Computed values

Y3In2Al4 [C2/m] by DFT-r2SCAN → optical absorption per unit volume of a small spherical particle in water between 400 and 700 nm 12 μm²/μm³, optical absorption per unit volume of a small spherical particle in water between 700 and 1350 nm 5.0 μm²/μm³
Ti6AuC4 [Cmcm] by DFT-r2SCAN → optical absorption per unit volume of a small spherical particle in water between 400 and 700 nm 13 μm²/μm³, optical absorption per unit volume of a small spherical particle in water between 700 and 1350 nm 6.5 μm²/μm³
Sr2PdZnN [P2_1/m, monoclinic] by DFT-r2SCAN → optical absorption per unit volume of a small spherical particle in water between 400 and 700 nm 20 μm²/μm³, optical absorption per unit volume of a small spherical particle in water between 700 and 1350 nm 11 μm²/μm³
Pd6BiSb [Pmma, orthorhombic] by DFT-r2SCAN → optical absorption per unit volume of a small spherical particle in water between 400 and 700 nm 19 μm²/μm³, optical absorption per unit volume of a small spherical particle in water between 700 and 1350 nm 4.9 μm²/μm³
La2SbTe [Pmmn, orthorhombic] by r2SCAN+rVV10 → optical absorption per unit volume of a small spherical particle in water between 400 and 700 nm 11 μm²/μm³, optical absorption per unit volume of a small spherical particle in water between 700 and 1350 nm 15 μm²/μm³
Zr2AlSi3 [Amm2] by DFT-r2SCAN → optical absorption per unit volume of a small spherical particle in water between 400 and 700 nm 9.6 μm²/μm³, optical absorption per unit volume of a small spherical particle in water between 700 and 1350 nm 4.9 μm²/μm³
Mg4AgAu [C2/m] by DFT-r2SCAN → optical absorption per unit volume of a small spherical particle in water between 400 and 700 nm 10 μm²/μm³, optical absorption per unit volume of a small spherical particle in water between 700 and 1350 nm 3.3 μm²/μm³
Ti3TaC2 [R-3m, rhombohedral] by DFT-r2SCAN → optical absorption per unit volume of a small spherical particle in water between 400 and 700 nm 16 μm²/μm³, optical absorption per unit volume of a small spherical particle in water between 700 and 1350 nm 5.7 μm²/μm³
Sr3Zn3Ga2 [Cmcm, orthorhombic] by DFT-r2SCAN → optical absorption per unit volume of a small spherical particle in water between 400 and 700 nm 21 μm²/μm³, optical absorption per unit volume of a small spherical particle in water between 700 and 1350 nm 5.6 μm²/μm³
RuIr3Si2 [Pmc2_1, orthorhombic] by DFT-r2SCAN → optical absorption per unit volume of a small spherical particle in water between 400 and 700 nm 11 μm²/μm³, optical absorption per unit volume of a small spherical particle in water between 700 and 1350 nm 3.8 μm²/μm³
TiFe2Ir [F-43m, cubic] by DFT-r2SCAN → optical absorption per unit volume of a small spherical particle in water between 400 and 700 nm 11 μm²/μm³, optical absorption per unit volume of a small spherical particle in water between 700 and 1350 nm 4.1 μm²/μm³
Ag3TeSe [R32, rhombohedral] by DFT-r2SCAN → optical absorption per unit volume of a small spherical particle in water between 400 and 700 nm 15 μm²/μm³, optical absorption per unit volume of a small spherical particle in water between 700 and 1350 nm 4.9 μm²/μm³